FeTiSbO6 (space group P42nm, No. 102)
functional: HSE06 hybrid DFT
unit-cell volume (Z = 2): 194.0 Å³

IrAsSe (space group Pca21, No. 29)
functional: r2SCAN meta-GGA
unit-cell volume: 213.2 Å³
number of atoms in the cell: 12

K2CuCl3F (space group Amm2, No. 38)
functional: r2SCAN+rVV10
unit-cell volume (14 atoms): 342.7 Å³

SnCdSSe (space group P2/m)
functional: r2SCAN meta-GGA
unit-cell volume (Z = 2): 191.5 Å³

SnSeS (space group P1)
functional: PBE+D3(BJ)
unit-cell volume: 216.8 Å³
number of atoms in the cell: 9

Pd9HfPb2 (space group P-3m1, No. 164)
functional: PET-OMat-S (machine-learned potential)
unit-cell volume (Z = 1): 203.7 Å³

GdScS3 (space group Pnma, No. 62)
functional: RPBE
unit-cell volume: 449.0 Å³
number of formula units Z: 4
volume per atom: 22.45 Å³

ZrTaSi (space group Ima2, No. 46)
functional: r2SCAN meta-GGA
unit-cell volume (Z = 4): 210.3 Å³
volume per atom: 17.53 Å³

PtAlNbO6 (space group P312, No. 149)
functional: r2SCAN meta-GGA
unit-cell volume (9 atoms): 92.25 Å³

Ru
functional: r2SCAN+rVV10
unit-cell volume (2 atoms): 26.92 Å³

Ni3Sn-type LaAl3 (space group P63/mmc, No. 194)
functional: r2SCAN meta-GGA
unit-cell volume: 179.4 Å³
number of atoms in the cell: 8

Pb2ZrTiO6 (space group P4mm, No. 99)
functional: LDA+U
unit-cell volume (10 atoms): 132.0 Å³

Hf4CB3 (space group P4/mmm, No. 123)
functional: LAK
unit-cell volume: 111.0 Å³
number of atoms in the cell: 8

RaTa2Se4 (space group Pbcm, No. 57)
functional: r2SCAN+rVV10
unit-cell volume (28 atoms): 713.4 Å³

BaTiO3 (space group I4/m, No. 87)
functional: CHGNet 0.3.0 (machine-learned potential)
unit-cell volume: 636.3 Å³
number of formula units Z: 8
volume per atom: 15.91 Å³

HfZrS3Se (space group Pm, No. 6)
functional: vdW-DF2
unit-cell volume (6 atoms): 153.7 Å³
volume per atom: 25.62 Å³

rock salt CdTe
functional: DFT (PBEsol)
unit-cell volume: 214.2 Å³
number of formula units Z: 4

MnP-type IrSi (space group Pnma, No. 62)
functional: MACE-MPA-0 (machine-learned potential)
unit-cell volume: 115.2 Å³
number of formula units Z: 4

HfGeSi2Te8 (space group P3m1)
functional: r2SCAN meta-GGA
unit-cell volume: 793.0 Å³
number of atoms in the cell: 12

In3Ga2Al3P3N5 (space group Cm, No. 8)
functional: vdW-DF
unit-cell volume: 544.6 Å³
number of atoms in the cell: 32

Li2GeSe3 (space group Imm2, No. 44)
functional: r2SCAN+SOC
unit-cell volume: 283.1 Å³
number of atoms in the cell: 12

La2ON (space group R-3m, No. 166)
functional: r2SCAN+rVV10
unit-cell volume (hexagonal axes, Z = 3): 211.2 Å³

TaNbAu8 (space group Cmmm, No. 65)
functional: HISS
unit-cell volume: 348.1 Å³
number of formula units Z: 2

FeB-type TiB
functional: PET-MAD (a learned potential that was trained on r2SCAN), at its own relaxed structure and not DFT's
unit-cell volume (8 atoms): 85.12 Å³